alpha-platinum(IV) oxide [No. 186], C substituting for O (C_{O}), Wyckoff position 2b at (1/3, 2/3, 0.39) / HSE06 (remark: further charges may be stable) / ε(-1/0) − Ev: 2.16 eV / Ec − ε(-1/0): 0.89 eV